First-principles data

Calculations on orthorhombic NiYGe (Pnma) with r²SCAN yield a volume per atom of 17.6 Å^3/atom. With r²SCAN, we obtain for monoclinic Pt3Ni2Co2 (C2/m) a number of electrons in occupied 3d states per Co atom of 7.6, a barycentre of the filled part of the Co 3d band referenced to the Fermi energy of -3.20 eV, a number of electrons in occupied 3d states per Ni atom of 8.8, a barycentre of the filled part of the Ni 3d band referenced to the Fermi energy of -2.25 eV, a number of electrons in occupied 5d states per Pt atom of 9.0 and a barycentre of the filled part of the Pt 5d band referenced to the Fermi energy of -3.58 eV.